Computed values

According to r²SCAN, cubic CoFe4Nb in F-43m has a zz component of the Nb electric-field-gradient tensor in its principal axis system of 0.00 ×10²¹ V/m², a zz component of the Fe electric-field-gradient tensor in its principal axis system of -5.93 ×10²¹ V/m², a quadrupole asymmetry parameter for iron of 0.00 and a zz component of the Co electric-field-gradient tensor in its principal axis system of 0.00 ×10²¹ V/m². At the r²SCAN level, orthorhombic Au5Ag2Sb in Cmmm shows a zz component of the Sb electric-field-gradient tensor in its principal axis system of 8.03 ×10²¹ V/m², a quadrupole asymmetry parameter for antimony of 0.64, a magnitude of e²qQ/h at the Sb site of 105 MHz and a highest nuclear quadrupole resonance frequency of antimony of 29.6 MHz. At the r²SCAN level, Rb3Pa2H2O5 in I4/mmm shows a zz component of the H electric-field-gradient tensor in its principal axis system of 0.25 ×10²¹ V/m², a quadrupole asymmetry parameter for hydrogen of 0.00, a magnitude of e²qQ/h at the H site of 0.017 MHz and a highest nuclear quadrupole resonance frequency of hydrogen of 0.013 MHz. According to r²SCAN, orthorhombic CuSrGe in Imm2 has a zz component of the Cu electric-field-gradient tensor in its principal axis system of 10.5 ×10²¹ V/m², a quadrupole asymmetry parameter for copper of 0.11, a magnitude of e²qQ/h at the Cu site of 55.9 MHz, a highest nuclear quadrupole resonance frequency of copper of 28.0 MHz, a zz component of the Ge electric-field-gradient tensor in its principal axis system of 14.0 ×10²¹ V/m² and a quadrupole asymmetry parameter for germanium of 0.03. At the r2SCAN+rVV10 level, tetragonal HgFr2Cl2F2 in I4/mmm shows a zz component of the F electric-field-gradient tensor in its principal axis system of 7.91 ×10²¹ V/m² and a quadrupole asymmetry parameter for fluorine of 0.13. At the r²SCAN level, orthorhombic Rh2ZrY2 in Immm shows a zz component of the Rh electric-field-gradient tensor in its principal axis system of 9.66 ×10²¹ V/m² and a quadrupole asymmetry parameter for rhodium of 0.11. According to r2SCAN+rVV10, trigonal Rb3N2F9 in P321 has a zz component of the N electric-field-gradient tensor in its principal axis system of -12.8 ×10²¹ V/m², a quadrupole asymmetry parameter for nitrogen of 0.00, a magnitude of e²qQ/h at the N site of 6.31 MHz and a highest nuclear quadrupole resonance frequency of nitrogen of 4.73 MHz. According to r2SCAN+rVV10, tetragonal Ta10SeS3 in P4mm has a zz component of the Se electric-field-gradient tensor in its principal axis system of 8.00 ×10²¹ V/m² and a quadrupole asymmetry parameter for selenium of 0.00. According to r2SCAN+U, triclinic IrCu2AgCl8 in P-1 has a zz component of the Ag electric-field-gradient tensor in its principal axis system of 2.97 ×10²¹ V/m², a zz component of the Cu electric-field-gradient tensor in its principal axis system of -4.16 ×10²¹ V/m², a magnitude of e²qQ/h at the Cu site of 22.1 MHz and a highest nuclear quadrupole resonance frequency of copper of 11.3 MHz. At the r²SCAN level, hexagonal Al2CuAgO4 in P-6m2 shows a zz component of the Al electric-field-gradient tensor in its principal axis system of 1.04 ×10²¹ V/m², a quadrupole asymmetry parameter for aluminum of 0.00, a magnitude of e²qQ/h at the Al site of 3.70 MHz and a highest nuclear quadrupole resonance frequency of aluminum of 1.11 MHz. At the r²SCAN level, orthorhombic AuAgSrBa in Amm2 shows a zz component of the Ba electric-field-gradient tensor in its principal axis system of -1.21 ×10²¹ V/m², a quadrupole asymmetry parameter for barium of 0.92, a magnitude of e²qQ/h at the Ba site of 6.89 MHz, a highest nuclear quadrupole resonance frequency of barium of 3.90 MHz, a zz component of the Sr electric-field-gradient tensor in its principal axis system of 2.65 ×10²¹ V/m² and a quadrupole asymmetry parameter for strontium of 0.00. At the r2SCAN+rVV10 level, KTaBr3Cl3 in R3m shows a zz component of the K electric-field-gradient tensor in its principal axis system of -0.44 ×10²¹ V/m², a quadrupole asymmetry parameter for potassium of 0.00, a magnitude of e²qQ/h at the K site of 0.639 MHz, a highest nuclear quadrupole resonance frequency of potassium of 0.320 MHz, a zz component of the Ta electric-field-gradient tensor in its principal axis system of 0.37 ×10²¹ V/m² and a quadrupole asymmetry parameter for tantalum of 0.00. At the r2SCAN+rVV10 level, cubic AgTlFr2I6 in Fm-3m shows a zz component of the Fr electric-field-gradient tensor in its principal axis system of 0.00 ×10²¹ V/m², a zz component of the Tl electric-field-gradient tensor in its principal axis system of 0.00 ×10²¹ V/m², a zz component of the Ag electric-field-gradient tensor in its principal axis system of 0.00 ×10²¹ V/m², a zz component of the I electric-field-gradient tensor in its principal axis system of 55.8 ×10²¹ V/m², a quadrupole asymmetry parameter for iodine of 0.00 and a magnitude of e²qQ/h at the I site of 928 MHz. At the r²SCAN level, tetragonal Rh2NiMg6 in P4_2/mnm shows a zz component of the Ni electric-field-gradient tensor in its principal axis system of 1.01 ×10²¹ V/m², a quadrupole asymmetry parameter for nickel of 0.56, a magnitude of e²qQ/h at the Ni site of 3.95 MHz, a highest nuclear quadrupole resonance frequency of nickel of 2.07 MHz, a zz component of the Rh electric-field-gradient tensor in its principal axis system of 1.76 ×10²¹ V/m² and a quadrupole asymmetry parameter for rhodium of 0.77. At the r²SCAN level, Ca2RhIr3Sb4 in P-4m2 shows a zz component of the Ca electric-field-gradient tensor in its principal axis system of 0.70 ×10²¹ V/m², a quadrupole asymmetry parameter for calcium of 0.38, a magnitude of e²qQ/h at the Ca site of 0.689 MHz, a highest nuclear quadrupole resonance frequency of calcium of 0.146 MHz and a quadrupole asymmetry parameter for rhodium of 0.00. According to r²SCAN, rhombohedral InCu6 in R-3 has a zz component of the Cu electric-field-gradient tensor in its principal axis system of -1.60 ×10²¹ V/m², a quadrupole asymmetry parameter for copper of 0.67, a magnitude of e²qQ/h at the Cu site of 8.50 MHz, a highest nuclear quadrupole resonance frequency of copper of 4.56 MHz, a zz component of the In electric-field-gradient tensor in its principal axis system of -2.29 ×10²¹ V/m² and a quadrupole asymmetry parameter for indium of 0.00. According to r2SCAN+rVV10, monoclinic ULaK2Te4 in P2/m has a zz component of the La electric-field-gradient tensor in its principal axis system of 1.61 ×10²¹ V/m², a quadrupole asymmetry parameter for lanthanum of 0.15, a magnitude of e²qQ/h at the La site of 8.00 MHz and a highest nuclear quadrupole resonance frequency of lanthanum of 1.71 MHz. At the r²SCAN level, BaMg6Ga2 in P4/mmm shows a zz component of the Ba electric-field-gradient tensor in its principal axis system of 5.26 ×10²¹ V/m², a quadrupole asymmetry parameter for barium of 0.00, a magnitude of e²qQ/h at the Ba site of 30.0 MHz, a highest nuclear quadrupole resonance frequency of barium of 15.0 MHz, a zz component of the Ga electric-field-gradient tensor in its principal axis system of 4.19 ×10²¹ V/m² and a quadrupole asymmetry parameter for gallium of 0.00. According to r²SCAN, hexagonal Sn6Mn6Zr in P6/mmm has a zz component of the Zr electric-field-gradient tensor in its principal axis system of 1.01 ×10²¹ V/m², a quadrupole asymmetry parameter for zirconium of 0.00, a magnitude of e²qQ/h at the Zr site of 4.28 MHz, a highest nuclear quadrupole resonance frequency of zirconium of 1.28 MHz, a zz component of the Mn electric-field-gradient tensor in its principal axis system of -3.35 ×10²¹ V/m² and a quadrupole asymmetry parameter for manganese of 0.32. At the r2SCAN+U level, cubic double perovskite FeCoLa2O6 shows a zz component of the La electric-field-gradient tensor in its principal axis system of 0.007 ×10²¹ V/m², a quadrupole asymmetry parameter for lanthanum of 0.00, a magnitude of e²qQ/h at the La site of 0.035 MHz, a highest nuclear quadrupole resonance frequency of lanthanum of 0.008 MHz, a zz component of the Co electric-field-gradient tensor in its principal axis system of -0.072 ×10²¹ V/m² and a quadrupole asymmetry parameter for cobalt of 0.00. At the r2SCAN+rVV10 level, YScI6 in C2 shows a zz component of the Y electric-field-gradient tensor in its principal axis system of -0.22 ×10²¹ V/m², a quadrupole asymmetry parameter for yttrium of 0.79, a zz component of the Sc electric-field-gradient tensor in its principal axis system of -0.39 ×10²¹ V/m², a quadrupole asymmetry parameter for scandium of 0.37, a magnitude of e²qQ/h at the Sc site of 2.06 MHz and a highest nuclear quadrupole resonance frequency of scandium of 0.436 MHz. At the r2SCAN+U level, CdCr2(P2O7)2 in P-1 shows a zz component of the Cd electric-field-gradient tensor in its principal axis system of 11.7 ×10²¹ V/m² and a quadrupole asymmetry parameter for cadmium of 0.98. According to r²SCAN, ScHf2P in Cmcm has a zz component of the Sc electric-field-gradient tensor in its principal axis system of 2.71 ×10²¹ V/m², a quadrupole asymmetry parameter for scandium of 0.84, a magnitude of e²qQ/h at the Sc site of 14.4 MHz, a highest nuclear quadrupole resonance frequency of scandium of 2.86 MHz, a zz component of the Hf electric-field-gradient tensor in its principal axis system of -2.69 ×10²¹ V/m² and a quadrupole asymmetry parameter for hafnium of 0.32. According to r²SCAN, orthorhombic PtAc4LiO8 in Cmmm has a zz component of the Li electric-field-gradient tensor in its principal axis system of 0.35 ×10²¹ V/m², a quadrupole asymmetry parameter for lithium of 0.03, a magnitude of e²qQ/h at the Li site of 0.341 MHz and a highest nuclear quadrupole resonance frequency of lithium of 0.170 MHz.